First-principles data

Calculations on positive charge carriers (holes) in Y$_{3}$CuSiS$_{7}$ in P6$_{3}$ with r²SCAN + spin-orbit coupling yield a highest power factor over relaxation time (300 K) of 6.2 ×10¹⁰ W/(m K² s), a highest power factor over relaxation time (600 K) of 8.7 ×10¹⁰ W/(m K² s) and a highest power factor over relaxation time (900 K) of 9.4 ×10¹⁰ W/(m K² s).